First-principles data

Task: estimate the r2SCAN+rVV10 result for HfAsS [Immm, No. 71].
Answer: unit cell volume (Z = 4) 224.3 Å³

Task: estimate the r²SCAN result for CsAgSiTe3 [P222_1, No. 17].
Answer: cell volume (12 atoms) 421.7 Å³ and volume per atom 35.14 Å³

Q: What does GFN1-xTB (tight binding) give for wurtzite Si0.5Ge0.5 [P6_3mc, No. 186]?
A: The unit cell volume (4 atoms) is 92.63 Å³.

Task: estimate the PBE result for intermetallic LiIrIn2 [Fm-3m, No. 225].
Answer: volume of the conventional unit cell 279.4 Å³ and number of atoms in the cell 16

Task: estimate the PBEsol result for the titanium niobium germanide Ti3Nb3Ge4 [Amm2, No. 38].
Answer: cell volume V (20 atoms) 318.7 Å³ and volume per atom 15.94 Å³

Q: What does AM05 give for TiSi5C6 [P3m1]?
A: The cell volume V (12 atoms) is 128.9 Å³.

Task: estimate the PBEsol result for the barium lanthanum aluminum germanide BaLaAl2Ge2 [P-3m1, No. 164].
Answer: unit cell volume 150.0 Å³ and number of atoms in the cell 6

Q: What does r²SCAN give for Hf2TiCS2 [R-3m, No. 166]?
A: The volume of the unit cell (hexagonal axes, Z = 3) is 267.7 Å³ and the volume per atom is 14.87 Å³.

Task: estimate the r²SCAN result for Ti6MnGe [P21/m].
Answer: cell volume 521.6 Å³ and number of atoms in the cell 32

Q: What does r2SCAN+rVV10 give for the zirconium nickel silicide ZrNi6Si4 [P-6m2, No. 187]?
A: The unit-cell volume (Z = 1) is 131.4 Å³ and the volume per atom is 11.94 Å³.

Q: What does r2SCAN+rVV10 give for the mercury indium gallium sulfide HgInGaS4 [I-4, No. 82]?
A: The unit cell volume (Z = 2) is 329.7 Å³.

Task: estimate the AM05 result for Ti4CN3 [Cmmm, No. 65].
Answer: unit cell volume 151.8 Å³ and number of atoms in the cell 16

Task: estimate the Stillinger-Weber (force field) result for Zn4SSeTe2 [I-42m, No. 121].
Answer: unit-cell volume 398.7 Å³ and number of formula units Z 2

Task: estimate the PBE result for the lanthanum nickel copper phosphide La2Ni2Cu4P5 [I4/mmm, No. 139].
Answer: unit cell volume (Z = 2) 402.2 Å³ and volume per atom 15.47 Å³

Task: estimate the r2SCAN+rVV10 result for BaLa3Te4 [R-3m].
Answer: unit cell volume (hexagonal axes) 855.8 Å³, number of atoms in the cell 24 and volume per atom 35.66 Å³

Q: What does r²SCAN give for intermetallic CaZn3Ga [I4mm, No. 107]?
A: The unit-cell volume (10 atoms) is 186.5 Å³.

Q: What does PET-MAD-S 1.6 (machine-learned potential) give for the thallium gallium fluoride TlGaF4 [I-4m2, No. 119]?
A: The unit cell volume is 206.3 Å³ and the number of formula units Z is 2.

Q: What does r²SCAN give for CaYAuZn [P4mm]?
A: The unit cell volume is 93.76 Å³ and the number of atoms in the cell is 4.

Q: What does r²SCAN give for intermetallic Ba7Ca2 [P-31m, No. 162]?
A: The volume of the unit cell is 564.1 Å³ and the number of formula units Z is 1.

Q: What does PBEsol give for the scandium silver selenide ScAgSe2 [P3m1, No. 156]?
A: The volume of the conventional unit cell is 91.76 Å³ and the number of formula units Z is 1.

Q: What does r2SCAN+rVV10 give for the cesium uranium titanium sulfide Cs2U2TiS6 [C2/m, No. 12]?
A: The conventional cell volume (22 atoms) is 646.8 Å³.

Task: estimate the r²SCAN result for the nickel lithium zinc germanide Ni8Li3ZnGe4 [I4/mmm, No. 139].
Answer: conventional cell volume (Z = 2) 375.5 Å³

Q: What does r²SCAN give for intermetallic PtNiCuRu [Pmmm, No. 47]?
A: The unit cell volume (Z = 1) is 51.10 Å³ and the volume per atom is 12.78 Å³.

Task: estimate the PBEsol result for AgNaCdSiS4 [I-4, No. 82].
Answer: unit cell volume (16 atoms) 361.4 Å³ and volume per atom 22.59 Å³

Q: What does r²SCAN give for the thallium iron sulfide Tl2FeS5 [C2, No. 5]?
A: The unit cell volume is 869.8 Å³ and the number of atoms in the cell is 32.

Q: What does PBE give for tetragonal SrZrO3 [I4/mcm, No. 140]?
A: The unit cell volume is 283.4 Å³, the number of atoms in the cell is 20 and the volume per atom is 14.17 Å³.

Task: estimate the SCAN result for skutterudite RhAs3.
Answer: cell volume 605.1 Å³, number of atoms in the cell 32 and volume per atom 18.91 Å³

Q: What does r²SCAN give for the bismuth rhodium oxide Bi3Rh3O11 [Pn-3, No. 201]?
A: The volume of the conventional unit cell (Z = 4) is 808.5 Å³.

Task: estimate the PBEsol result for Ge2Si7C [R3m, No. 160].
Answer: unit-cell volume (hexagonal axes) 555.6 Å³ and number of atoms in the cell 30

Task: estimate the r2SCAN+D3(BJ) result for HfRuI2Br4 [C2/m].
Answer: unit cell volume 505.7 Å³, number of atoms in the cell 16 and volume per atom 31.61 Å³

Q: What does MS1 give for HfAu4 [I4/m]?
A: The unit cell volume is 172.4 Å³ and the number of atoms in the cell is 10.

Task: estimate the PET-OMat-S (machine-learned potential) result for the lead mercury sulfide Pb2HgS3 [Immm, No. 71].
Answer: cell volume (12 atoms) 303.9 Å³